Within GGA-PBE, rhombohedral InGaO3 in R32, no. 155 is found to have a lowest zone-centre optic mode frequency (negative when imaginary) of 123.4 cm⁻¹, an average high-frequency dielectric constant of 4.925 and an isotropically averaged refractive index n(λ → ∞) of 2.219.
trigonal HfBCl in P-3m1, no. 164 was studied in r2SCAN+rVV10, where its magnetic moment per atom equals 0.00 μB per atom.
Within GW (G0W0@r2SCAN), cubic KBH4 in F-43m, no. 216 (start: r²SCAN) is found to have a calculated bandgap of 9.82 eV.
A sheet of Bi2Te3 (two layers, parallel, Te over a deeper Te) was studied in SevenNet-l3i5+D3(BJ) (machine-learned potential), where its interlayer binding energy of the bilayer equals 0.449 J m-2.
Within GGA-PBEsol, cubic CaYPtZn in F-43m, no. 216 is found to have a formation energy of -0.65 eV atom⁻¹.
triclinic Co2O(PO4) in P-1, no. 2 was studied in r2SCAN+U, where its mean atomic volume equals 10.3 A^3/atom.
hexagonal La2YCl9 in P6_3, no. 173 was studied in r²SCAN, where its density ρ equals 3.03 g/cc, its energy above the lowest-energy combination of other phases equals 79 meV atom⁻¹ and its energy of cohesion equals 4.63 eV atom⁻¹.
orthorhombic CsZnScSe3 in Cmcm, no. 63 was studied in r²SCAN, where its electron effective mass in the lightest direction equals 0.57 m_e, its electron density-of-states effective mass equals 3.62 m_e, its CB to CB+1 separation ΔE at the CBM k-point equals 0.37 eV, its closest approach in energy of the next band to the lowest conduction band in the vicinity of the CBM equals 0.00 eV, its mh* along the lightest direction equals 0.27 m_e and its hole effective mass in the heaviest direction equals 7.77 m_e.
Within r²SCAN, orthorhombic Ta2VWN6 in Pmm2, no. 25 is found to have a maximum magnetic moment on an individual atom of 0.60 μ_B, a saturation magnetisation μ_0M_s of 0.07 T, an absolute spin polarisation at the Fermi level of 4 % and a min(E_non-FM) − EFM of 0.0 meV per magnetic atom.
tetragonal V3O6(PO4) in P-4, no. 81 was studied in r2SCAN+rVV10, where its mean atomic volume equals 11.4 A^3/atom.
monoclinic WAs2 in C2/m, no. 12 was studied in GGA-PBEsol, where its ⟨d⟩ from the W site to its 11 NNs equals 2.788 Å.
tetragonal ZrTaB2 in P4/mmm, no. 123 was studied in GGA-PBEsol, where its lowest zone-centre optic mode frequency (negative when imaginary) equals 168.6 cm⁻¹, its ρph(300 K) in the ab plane equals 6.251 micro-ohm cm, its ρph(300 K) along c equals 6.222 micro-ohm cm, its electron-phonon coupling constant λ equals 0.266 and its electron mean free path at room temperature equals 16.56 nm.